Computed values

## MnS2 [No. 12]
r2SCAN+rVV10 results
m* of holes at 2° from the c-axis: 0.29 m_0
hole effective mass along b: 0.58 m_0
hole effective mass at 2° from the normal to the bc plane: 5.6 m_0

## Zr2InN(0001)/Bi2TeO5(100) stack
r2SCAN+rVV10 results
remark: this method failed a lab check: work of separation
ideal work of separation: 4.02 J m⁻²

## Zr2Co2Au [No. 127]
r²SCAN results
Néel temperature: 453 K
magnetic transition temperature from mean-field theory (MFT): 786 K
paramagnetic Curie–Weiss temperature: 621 K
energy width of the spin-wave spectrum: 966 meV
maximum magnon velocity: 73 km/s

## (100) half-Heusler YNiBi surface, top layer YBi, then Ni, from the bulk band edges
r²SCAN results
E_vac − E_CBM: 3.02 eV

## HfRuSb [No. 216], neutral antimony-on-ruthenium antisite defect, calculated in a cell of 24 atoms
LDA results
electronic density of states near the Fermi level (within about 0.4 eV): 0.464 states/eV per atom

## In5Bi3 [No. 140]
r²SCAN results
atomic volume: 28.9 A^3/atom

## BaCuTiS3 [No. 63], T = 300 K
r²SCAN results
lattice thermal conductivity along the a axis: 3.9 W/m·K
LTC along the b-axis: 2.6 W/m·K
lattice thermal conductivity along the c axis: 2.9 W/m·K

## TlAc(BO3)2 [No. 15]
r²SCAN results
electron effective mass: 0.47 m_0

## RbPSe3 [No. 152]
AMSET without the carriers' screening of phonons (r2SCAN's bands fitted to HSE06's, with spin-orbit coupling) results
polar optical phonon (POP) fraction of intrinsic hole scattering at 900 K: 97 %
ratio of the maximum p-type power factor along the best axis to the worst-axis power factor at the same carrier concentration (AMSET, 900 K): 10.2
doping-optimised p-type AMSET power factor along the most favourable axis at 900 K: 3.2 μW/(cm K²)
AMSET electrical conductivity at 900 K for a hole concentration of 10¹⁹ cm⁻³: 1 S/cm
μ_h (p = 10¹⁹ cm⁻³, 900 K, AMSET): 1 cm2/V·s

## VCr2B2 [No. 127]
r²SCAN results
3d-projected local density of states at the Fermi level per eV per vanadium atom: 0.90
3d-projected local density of states at the Fermi level per eV per chromium atom: 0.91
2p-projected local density of states at the Fermi level per eV per boron atom: 0.066

## Ni2MnGa [No. 139]
r²SCAN results
Ni-projected mean phonon frequency: 187 cm⁻¹
Mn-projected mean phonon frequency: 215 cm⁻¹
Ga-projected mean phonon frequency: 177 cm⁻¹

## Ca3RhBi3 [No. 11]
r2SCAN+rVV10 results
atomic volume: 29.7 A^3/atom

## HoCuW2O8 [No. 13]
r²SCAN results
principal EFG component V_zz at the Cu site: 2.37 ×10²¹ V/m²
quadrupole asymmetry parameter for copper: 0.84
magnitude of e²qQ/h at the Cu site: 12.6 MHz
Cu NQR frequency ν_NQR (highest line): 7.00 MHz
principal EFG component V_zz at the W site: 21.5 ×10²¹ V/m²
quadrupole asymmetry parameter for tungsten: 0.97

## CaCrO3 [Pnma], bands: r2scan
r²SCAN results
frontier d-electron bandwidth W: 2.15 eV
magnitude of the largest tight-binding hopping matrix element of the frontier d bands: 0.266 eV
frontier d-level spread: 0.14 eV

## TaTiC2 [No. 123]
WC results
calculated band gap: 0.00 eV

## Li2Pb3Cl8 [C2/m]
HSE results
calculated direct band gap: 4.33 eV
calculated band gap with SOC: 3.81 eV
calculated E_g^dir (with SOC): 3.81 eV

## RbZnP [P-6m2]
HSE results
calculated band gap: 1.46 eV

## Mg2SrO3 [No. 164]
r²SCAN results
incompressibility: 131 GPa

## Sm2CoScO6 [No. 14]
r2SCAN+U results
atomic volume: 11.5 A^3/atom

## Ca5Ga2Al3Sn [No. 187]
r²SCAN results
N(E_F) with SOC: 0.38 per eV per atom

## Ti2V2GaS8 [No. 44]
HSE results
remark: doubtful: it includes the strain energy of another functional's geometry
enthalpy of formation: -1.37 eV/atom

## La2Os2Cl [P63/mmc]
r2SCAN+rVV10 results
chlorine 3p occupation number per atom: 5.4
mean energy of the filled chlorine 3p states measured from the Fermi level: -6.51 eV

## NaTiF5 [C2/c]
r²SCAN results
principal EFG component V_zz at the Na site: -1.00 ×10²¹ V/m²
quadrupole asymmetry parameter for sodium: 0.89
magnitude of e²qQ/h at the Na site: 2.50 MHz
Na NQR frequency ν_NQR (highest line): 1.41 MHz
principal EFG component V_zz at the Ti site: 9.02 ×10²¹ V/m²
quadrupole asymmetry parameter for titanium: 0.28

## HgBe4Te2Se2 [P3m1]
HSE results
calculated direct band gap: 2.27 eV